DFT results

Within r²SCAN+SOC, conduction electrons in BaAg2GeSeS3 (Cm) (remark: The undoped crystal's own electrons and holes change the coefficient by 10 μV/K or more up to 10¹⁸ per cm³ at 900 K, and the second set's often at heavier doping and lower temperature too. Those values hang on the gap, and on giving electrons and holes the same relaxation time. r2SCAN usually makes a gap too narrow. HSE06 gives these bands a gap of 1.44 eV) is found to have a Seebeck coefficient at 900 K (doping 1e+18 per cm³) of -444 μV/K, a Seebeck coefficient at 900 K (doping 1e+19 per cm³) of -262 μV/K and a Seebeck coefficient at 900 K (doping 1e+20 per cm³) of -113 μV/K.

Within r²SCAN+rVV10 with HSE06 band edges, a Fe-for-Sm substitution in NaSmSe2 (R-3m) is found to have an emission width at 300 K (hole capture at charge -1) of 0.33 eV.

Within DFT (r2SCAN), Cu2MgO4 (Fd-3m) is found to have an electron density of states mass of 1.3 m_e, an effective density of conduction states at 300 K of 3.9e+19 per cm³, a distance to the next conduction band of its spin of 0.00 eV, a distance to the conduction bottom of the other spin of 4.08 eV, a hole mass of 3.8 m_e and a hole density of states mass of 7.8 m_e.

Within PET-OMAD-S (machine-learned potential), Be2RuH6 (Fm-3m) is found to have a volume of 5.8 Å³/atom.

FeCu2 (I4/mmm) was studied in DFT (r2SCAN), where its formation energy equals 0.10 eV/atom.

La2MgPdO6 (P2_1/c) (T/K = 600) was studied in DFT (r2SCAN), where its lattice thermal conductivity equals 2.4 W/(m K), its isotopically pure lattice thermal conductivity equals 2.4 W/(m K), its lattice thermal conductivity in 100 nm grains equals 2.0 W/(m K), its lattice thermal diffusivity equals 0.77 mm²/s, its isochoric heat capacity equals 3.15 MJ/(m³ K) and its heat capacity weighted anharmonic linewidth percent of frequency equals 4.8.

Hg2(H2S)(SH) (P1) was studied in r²SCAN+rVV10, where its daylight through a 10 nm film equals 76 %, its width of hyperbolic range equals 1.56 eV and its mean interband ε2 from 800 to 2500 nm equals 0.00.

Within r²SCAN+SOC, Li2MgVF6 (R3) is found to have an orbital moments (spins along c, V) of -0.026 μB and an orbital moments (spins along a, V) of -0.025 μB.